First-principles data

## O6RuY2 (#14), T/K = 300
r2SCAN meta-GGA results
third-order force as a percentage of the second-order force for classical thermal displacements: 16
percentage contribution of four-phonon processes to the scattering of heat-carrying phonons: 6
percentage of lattice thermal conductivity from wave-like tunnelling: 10

## SrTaAsO6 (P312), at 300 K
r2SCAN meta-GGA results
third-order force as a percentage of the second-order force for classical thermal displacements: 13
percentage contribution of four-phonon processes to the scattering of heat-carrying phonons: 6
percentage of lattice thermal conductivity from wave-like tunnelling: 4